| compound | theory | result |
|---|---|---|
| Ti4O5(100) grown on Ru(10-10), coincidence cell 3 | r2SCAN+rVV10 | interface separation energy 3.83 J/m2; shortest nearest-neighbor distance across the interface 2.07 Å; contact potential V_c -2.09 eV |
| MgF2(100) grown on NiCl2(0001) | r2SCAN+rVV10 | interface separation energy 0.186 J/m2; shortest nearest-neighbor distance across the interface 3.07 Å; interface dipole potential step ΔV 0.180 eV |
| I4/mmm Ba2SnO4(001) on Fd-3m Ge(100), fit 4 | r2SCAN+rVV10 | interface separation energy 0.656 J/m2; shortest nearest-neighbor distance across the interface 1.80 Å; interface dipole potential step ΔV -2.73 eV |
| Sr2B2O5(101) grown on rhombohedral Al2O3(01-12) | r2SCAN+rVV10 | interface separation energy 1.22 J/m2; shortest nearest-neighbor distance across the interface 1.83 Å; interface dipole potential step ΔV -4.14 eV |